formula; space group; system; method; remark; result
orthorhombic IrSe2; Pnma, No. 62; -; HSE06+D3; -; calculated minimum direct band gap 1.18 eV
Heusler Ru2MnSi; Fm-3m, No. 225; -; GGA-PBEsol; -; "spin-resolved plasma frequency ωp (each spin) 2.6 eV; density of states at the Fermi level per spin 0.30 per eV per atom; electron-phonon coupling strength for carriers of either spin 0.43; transport EPC parameter in each spin channel 0.42"
rhombohedral PdPtCuAg; R3m, No. 160; -; r²SCAN; -; "real part of the dielectric constant at a wavelength of 633 nm -7.6; Im(ε) at 633 nm 18"
monoclinic BaSi7N10; Pc, No. 7; N-on-Si antisite defect (NSi), 2a position (0.42, 0.03, 0.34), optimal growth conditions for forming this defect; r2SCAN with HSE06 band edges; further charges may be stable; formation energy (EF = Eg/2) 7.14 eV